rev-vdW-DF2 gives the La_V defect in A15 V3Ge in Pm-3n, cubic (1/24 substitution) a D(E) averaged from about 0.4 eV below to about 0.4 eV above EF of 1.148 states/eV per atom. r2SCAN with spin–orbit coupling predicts that zinc manganese aluminum sulfide (ZnMnAlS4) in Imma, orthorhombic has a spin magnetization of 0.37 T. r²SCAN predicts that MnNi5S in P4/mmm has a distance between the nearest nickel and sulfur atoms of 2.23 Å and a distance between the nearest manganese and nickel atoms of 2.53 Å. r2SCAN+U shifted to the HSE06 gap gives potassium uranium niobium oxide (K3UNb2O9) in P-3m1, trigonal an optical absorption edge at 1 μm⁻¹ (direct transitions only) of 4.02 eV, a theoretical excess of the optical onset over the energy gap of 1.12 eV, an optical absorption edge at 10 μm⁻¹ (direct transitions only) of 4.72 eV, an optical absorption coefficient for vertical transitions at a wavelength of 589 nm of 0.00 per μm and a η_max of an ideal 0.5 μm thick solar cell (direct transitions only) of 0.4 %. r²SCAN gives the (201) intermetallic WTc surface in P42/mmc, tetragonal a work function Φ of 4.5 eV. r²SCAN gives Hf2FePtBi2 in I-42d a cV(298 K) of 0.140 J/(g K). r2SCAN+rVV10 predicts that C2H6Cd3I6N2O2 in Pnnm, orthorhombic has an average electron effective mass of 1.80 m₀. r²SCAN gives Ti4NiSi in P4/mcc a mean atomic volume of 15 Å3/atom. r²SCAN gives cesium chromium oxide (Cs2CrO4) in Pnma, orthorhombic a second-order elastic constant C44 of 11.1 GPa, a second-order elastic constant C55 of 13.1 GPa and a second-order elastic constant C66 of 11.8 GPa. r²SCAN predicts that CaLaPtCu in F-43m has a CIELAB lightness of 76, a CIELAB red-green coordinate a* of -11, a b* of 9 and a CIE 1976 a,b chroma of 14. r²SCAN gives Zr5TiIn3 in P63/mcm a second-order elastic constant C11 of 181 GPa, a second-order elastic constant C12 of 93.4 GPa, a second-order elastic constant C13 of 43.6 GPa, a second-order elastic constant C33 of 203 GPa and a second-order elastic constant C44 of 45.9 GPa. r2SCAN+rVV10 with HSE06 band edges gives In2Se3-oct/MoS2 bilayer (remark: this method failed a lab check: barrier for holes) a valence-band edge of MoS2 above that of In2Se3-oct of 0.567 eV. r²SCAN gives intermetallic Sr3PtAg3 in C2/m, monoclinic a resistivity–mean free path product along the worst axis of 34.0 ×10⁻¹⁶ Ω m². r²SCAN predicts that Ca2MnRh3 in R-3m has a second-order elastic constant C11 of 191 GPa, a second-order elastic constant C12 of 82.8 GPa, a second-order elastic constant C13 of 63.7 GPa, a second-order elastic constant C33 of 183 GPa, a second-order elastic constant C44 of 32.8 GPa and a second-order elastic constant C14 of 5.8 GPa. HSE12 predicts that lead ruthenium oxide (PbRuO3) in Pnma, orthorhombic (P = 8 GPa) (remark: doubtful) has a mean atomic volume of 12 Å3/atom. r²SCAN gives potassium europium palladium oxide (KEuPdO3) in C2/m, monoclinic (calculated at 300 K) a κph of 3.4 W/(m·K), an isotopically pure lattice thermal conductivity of 3.4 W/(m·K), a lattice thermal conductivity κL for 100 nm grains of 2.4 W/(m·K), a thermal diffusivity α (lattice only) of 1.4 mm²/s, a volumetric heat capacity at constant volume of 2.34 MJ/(m³ K) and a heat-capacity-weighted phonon–phonon linewidth in per cent of frequency of 5.6. HSE06 predicts that the Tl_Hf defect in melt-quenched amorphous HfO2 (⟨…⟩ over sites) (remark: this method missed its lab check; a learned potential made the glass) has an Et − EV, vertical transition -1 → -2 of 5.35 eV, an unrelaxed charge transition level, energy below E_CBM, -1 → -2 in the -1 geometry of 0.27 eV, an Et − EV, vertical transition -2 → -1 of 2.34 eV, an unrelaxed charge transition level, energy below E_CBM, -2 → -1 in the -2 geometry of 3.28 eV, an Et − EV, vertical transition -2 → -3 of 4.47 eV and an unrelaxed charge transition level, energy below E_CBM, -2 → -3 in the -2 geometry of 1.15 eV. r2SCAN+rVV10 predicts that ordered Sn0.8Ge0.2Te in R-3m, rhombohedral has a B/G ratio of 1.38, a compressional wave velocity of 3.82 km/s, a speed of sound (transverse waves) of 2.32 km/s, an average sound speed v_avg of 2.57 km/s, a Debye temperature TD of 244 K and a minimum phonon thermal conductivity of 0.48 W/(m·K). In the lab, Sn0.8Ge0.2Te (alloy, NaCl type, Fm-3m) shows a Debye temperature of 130 K (powder, effective value for Sn atoms, cubic phase, p-type, Mössbauer recoilless fraction). r²SCAN gives NdPt in Pnma a CIELAB lightness of 73, a CIELAB red-green coordinate a* of -1, a b* of -6 and a CIE 1976 a,b chroma of 6. r2SCAN+rVV10 gives SiO2(001) (I-42d) on an orthorhombic SiS2(110) substrate a shortest interatomic distance across the interface of 1.61 Å. OFR2 predicts that intermetallic ScAu4Al in F-43m, cubic has a D(E) averaged from about 0.2 eV below to about 0.2 eV above EF of 0.267 states/eV per atom. HISS gives intermetallic HfRh3 in R-3m, rhombohedral a theoretical E_gap of 0.0 eV. In the lab, HfRh3 (Cu3Au type, Pm-3m) shows a band gap of 0 eV (a metal, no gap). PET-MAD-S 1.6 (machine-learned potential) predicts that TaGeP in P4/nmm has a lowest zone-center optical phonon frequency (negative if imaginary) of 96.58 cm⁻¹. PET-MAD-S 1.6+D3(BJ) (machine-learned potential) predicts that MgAg2SnTe4 in Ama2 has a mean atomic volume of 33 Å3/atom.